Calculated properties

hexagonal Sc3RhAl3Ge2 (P-62m) | r2SCAN | electric field gradient Vzz at Sc: 1.31 ×10²¹ V/m² | EFG asymmetry parameter η at the Sc site: 0.91 | size of the Sc NMR quadrupolar coupling CQ: 6.97 MHz | highest nuclear quadrupole resonance frequency of scandium: 1.36 MHz | electric field gradient Vzz at Rh: 1.58 ×10²¹ V/m² | EFG asymmetry parameter η at the Rh site: 0.00
OsO2 (Pa-3) | r2SCAN | λ_dip (reflectance): 430 nm | R at the reflectance dip: 0.0 %
trigonal Zr3Te4S2 (P3m1) | r2SCAN+rVV10 | imaginary part of the interband dielectric function at 0.5 eV: 0.84 | imaginary part of the interband dielectric function at 0.75 eV: 5.3 | imaginary part of the interband dielectric function at 1 eV: 15 | imaginary part of the interband dielectric function at 1.25 eV: 16 | imaginary part of the interband dielectric function at 1.5 eV: 13 | imaginary part of the interband dielectric function at 2 eV: 11
Sr(SCN)2 (C2/c), interstitial S | DD-RSH-CAM | (1-/2-) charge transition level above the VBM: 4.37 eV | (1-/2-) charge transition level below the CBM: 2.15 eV
hexagonal RbCd(CO3)F (P-6c2) | r2SCAN | ΔE_hull: 0.0 meV/atom | cohesive energy: 4.62 eV per atom | ρ_calc: 4.29 g/cm³
orthorhombic Ni2PdB (Cmcm) | r2SCAN | elastic constant C44: 64.5 GPa | elastic constant C55: 131 GPa | elastic constant C66: 113 GPa
K2YNpO6 (Fm-3m) | r2SCAN | gap to the next-higher conduction band: 0.81 eV | effective mass of holes: 2.7 m0 | m*_DOS,h: 24 m0 | Nv at 300 K: 3e+21 per cm³ | energy separation ΔE to the next valence band: 0.00 eV
monoclinic BiSbS4 (C2/m) | r2SCAN+rVV10 | V/N: 24.0 Å^3/atom
tetragonal CaPt2ZnGa (I-4m2) | r2SCAN | lightness (L*): 79 | CIELAB a*: 4 | CIELAB yellow-blue coordinate b*: 3 | CIELAB chroma C*: 5
tetragonal U2Co3BeSi4 (P-4m2) | r2SCAN | net spin moment: 0.00 μB per atom
monoclinic Sn3Zn2SeSTe3 (Cm) | PET-MAD-S 1.6 (machine-learned potential) | incompressibility: 20 GPa
triclinic YbZn2(PO4)2 (P-1) | r2SCAN | mean atoms-in-molecules (AIM) charge on Yb: 1.80 e | mean atoms-in-molecules (AIM) charge on Zn: 1.38 e | mean atoms-in-molecules (AIM) charge on P: 3.86 e | mean atoms-in-molecules (AIM) charge on O: -1.53 e